Simulation summary

compound	symmetry	method	result
rubidium rhodium arsenide (RbRhAs)	No. 129	r²SCAN+rVV10	main component Vzz of the EFG tensor at As -5.82 ×10²¹ V/m²; As quadrupolar asymmetry parameter ηQ 0.00; size of the As NMR quadrupolar coupling CQ 43.7 MHz; As NQR frequency ν_NQR (highest line) 21.9 MHz
bismuth copper tin telluride (BiCuSnTe₃)	No. 11	r²SCAN+rVV10	main component Vzz of the EFG tensor at Bi -9.33 ×10²¹ V/m²; Bi quadrupolar asymmetry parameter ηQ 0.37; size of the Bi NMR quadrupolar coupling CQ 95.2 MHz; Bi NQR frequency ν_NQR (highest line) 15.7 MHz; main component Vzz of the EFG tensor at Cu 6.19 ×10²¹ V/m²; Cu quadrupolar asymmetry parameter ηQ 0.32
KNa3Pa2Se6	C2/m	r²SCAN+rVV10	main component Vzz of the EFG tensor at K 1.37 ×10²¹ V/m²; K quadrupolar asymmetry parameter ηQ 0.93; size of the K NMR quadrupolar coupling CQ 2.00 MHz; K NQR frequency ν_NQR (highest line) 1.14 MHz
Cs₂NaInAt₆	No. 225	r²SCAN+rVV10	main component Vzz of the EFG tensor at Cs 0.00 ×10²¹ V/m²; main component Vzz of the EFG tensor at Na 0.00 ×10²¹ V/m²; main component Vzz of the EFG tensor at In 0.00 ×10²¹ V/m²; main component Vzz of the EFG tensor at At 89.4 ×10²¹ V/m²; At quadrupolar asymmetry parameter ηQ 0.00
BaAg₂AsSe₄	No. 23	r²SCAN+rVV10	main component Vzz of the EFG tensor at As 1.28 ×10²¹ V/m²; As quadrupolar asymmetry parameter ηQ 0.96; size of the As NMR quadrupolar coupling CQ 9.66 MHz; As NQR frequency ν_NQR (highest line) 5.52 MHz; main component Vzz of the EFG tensor at Se 31.8 ×10²¹ V/m²; Se quadrupolar asymmetry parameter ηQ 0.73
Ba2CaPt7Al2	R-3m	DFT-r2SCAN	main component Vzz of the EFG tensor at Ba -2.72 ×10²¹ V/m²; Ba quadrupolar asymmetry parameter ηQ 0.00; size of the Ba NMR quadrupolar coupling CQ 15.5 MHz; Ba NQR frequency ν_NQR (highest line) 7.77 MHz; main component Vzz of the EFG tensor at Ca 2.09 ×10²¹ V/m²; Ca quadrupolar asymmetry parameter ηQ 0.00
MgCd₅P₂Cl₆	No. 164	r²SCAN+rVV10	main component Vzz of the EFG tensor at Mg 0.47 ×10²¹ V/m²; Mg quadrupolar asymmetry parameter ηQ 0.00; size of the Mg NMR quadrupolar coupling CQ 2.27 MHz; Mg NQR frequency ν_NQR (highest line) 0.680 MHz; main component Vzz of the EFG tensor at P 2.41 ×10²¹ V/m²; P quadrupolar asymmetry parameter ηQ 0.00
zinc indium antimonide (ZnInSb₂)	No. 122	r²SCAN+rVV10	main component Vzz of the EFG tensor at Zn -0.76 ×10²¹ V/m²; Zn quadrupolar asymmetry parameter ηQ 0.00; size of the Zn NMR quadrupolar coupling CQ 2.23 MHz; Zn NQR frequency ν_NQR (highest line) 0.670 MHz; main component Vzz of the EFG tensor at In 0.23 ×10²¹ V/m²; In quadrupolar asymmetry parameter ηQ 0.00
zirconium palladium phosphide (ZrPd₅P)	No. 123	DFT-r2SCAN	main component Vzz of the EFG tensor at Zr 0.17 ×10²¹ V/m²; Zr quadrupolar asymmetry parameter ηQ 0.00; size of the Zr NMR quadrupolar coupling CQ 0.736 MHz; Zr NQR frequency ν_NQR (highest line) 0.221 MHz; main component Vzz of the EFG tensor at P 3.31 ×10²¹ V/m²; P quadrupolar asymmetry parameter ηQ 0.00
strontium platinum copper nitride (Sr₂PtCuN)	No. 123	DFT-r2SCAN	main component Vzz of the EFG tensor at Sr -14.2 ×10²¹ V/m²; Sr quadrupolar asymmetry parameter ηQ 0.49; size of the Sr NMR quadrupolar coupling CQ 105 MHz; Sr NQR frequency ν_NQR (highest line) 17.1 MHz; main component Vzz of the EFG tensor at Cu -9.51 ×10²¹ V/m²; Cu quadrupolar asymmetry parameter ηQ 0.00
intermetallic SrAg₄In₈	No. 139	DFT-r2SCAN	main component Vzz of the EFG tensor at Sr 0.36 ×10²¹ V/m²; Sr quadrupolar asymmetry parameter ηQ 0.00; size of the Sr NMR quadrupolar coupling CQ 2.63 MHz; Sr NQR frequency ν_NQR (highest line) 0.438 MHz; main component Vzz of the EFG tensor at Ag -1.44 ×10²¹ V/m²; Ag quadrupolar asymmetry parameter ηQ 0.12
TlCaBrCl₂	No. 63	r²SCAN+rVV10	main component Vzz of the EFG tensor at Tl 4.40 ×10²¹ V/m²; Tl quadrupolar asymmetry parameter ηQ 0.83; main component Vzz of the EFG tensor at Ca -1.15 ×10²¹ V/m²; Ca quadrupolar asymmetry parameter ηQ 0.50; size of the Ca NMR quadrupolar coupling CQ 1.14 MHz; Ca NQR frequency ν_NQR (highest line) 0.237 MHz